DFT (PBEsol) run on trigonal Cd6Se3TeS2 [P31m] (remark: doubtful) finished: average high-frequency dielectric constant = 7.490, isotropically averaged refractive index n(λ → ∞) = 2.737
DFT (PBEsol) run on MgLiCuSnS4 [I-4] (remark: doubtful) finished: average high-frequency dielectric constant = 6.624, isotropically averaged refractive index n(λ → ∞) = 2.574
DFT (PBEsol) run on trigonal YInW2O8 [P-3m1] finished: average high-frequency dielectric constant = 3.424, isotropically averaged refractive index n(λ → ∞) = 1.850, birefringence (n_e − n_o) = -0.086
DFT (r2SCAN) run on monoclinic SrCa5S2Se4 [C2/m] finished: average high-frequency dielectric constant = 4.867, isotropically averaged refractive index n(λ → ∞) = 2.206
DFT (PBEsol) run on orthorhombic Ti3Pt3PbSi2 [Imm2] (remark: doubtful) finished: average high-frequency dielectric constant = 19.89, directionally averaged lattice thermal conductivity κ_L at 300 K = 12.79 W/(m·K), average lattice thermal conductivity of the isotopically pure crystal at 300 K = 12.94 W/(m·K), isotropically averaged refractive index n(λ → ∞) = 4.460
DFT (LDA) run on Si2CN4 [Aea2], +1% biaxial strain in the (001) plane finished: average high-frequency dielectric constant = 3.565, isotropically averaged refractive index n(λ → ∞) = 1.888
DFT (PBEsol) run on Rb2KTeF [P4/mmm] finished: average high-frequency dielectric constant = 3.797, isotropically averaged refractive index n(λ → ∞) = 1.949, birefringence (n_e − n_o) = -0.003
DFT (PBEsol) run on trigonal BGaAlP3 [P3m1] (remark: doubtful) finished: average high-frequency dielectric constant = 10.15, isotropically averaged refractive index n(λ → ∞) = 3.186
r2SCAN+D4 run on triclinic ordered Al1.25Ga0.75O3 [P1] finished: average high-frequency dielectric constant = 3.556, isotropically averaged refractive index n(λ → ∞) = 1.886
DFT (r2SCAN) run on monoclinic ordered La2Se0.5S1.5Po [Cm] finished: average high-frequency dielectric constant = 7.252, isotropically averaged refractive index n(λ → ∞) = 2.693
DFT (PBEsol) run on MgZn3Te2SSe [Amm2] (remark: doubtful) finished: average high-frequency dielectric constant = 7.349, isotropically averaged refractive index n(λ → ∞) = 2.711
DFT (r2SCAN) run on monoclinic RbVOBr2Cl2 [C2] (remark: doubtful) finished: average high-frequency dielectric constant = 3.533, isotropically averaged refractive index n(λ → ∞) = 1.880
DFT (PBEsol) run on tetragonal CuAlSnS4 [I-4] (remark: doubtful) finished: average high-frequency dielectric constant = 7.806, isotropically averaged refractive index n(λ → ∞) = 2.794
DFT (PBEsol) run on bixbyite diindium trioxide, -1.5% (111) biaxial strain (remark: doubtful) finished: average high-frequency dielectric constant = 4.847, isotropically averaged refractive index n(λ → ∞) = 2.201 [experimental value: unstrained In2O3 (Ia-3): electronic permittivity = 3.95, refractive index = 2.05 (298 K, at photon energy near the band gap)]
r2SCAN+D3(BJ) run on monoclinic SrSnO3 (strontium tin oxide) [C2/m], with the lattice vectors of CaSnO3 finished: average high-frequency dielectric constant = 3.628, isotropically averaged refractive index n(λ → ∞) = 1.905
DFT (LDA) run on rhombohedral Cs2RbRhF6 [R-3] finished: average high-frequency dielectric constant = 2.674, isotropically averaged refractive index n(λ → ∞) = 1.635, birefringence (n_e − n_o) = 0.000